Simulation summary

Task: estimate the r2SCAN result for HfGe₂ (hafnium digermanide) (space group No. 70).
Answer: mean imaginary dielectric constant ε₂ due to interband transitions at wavelengths of 800 to 2500 nm 31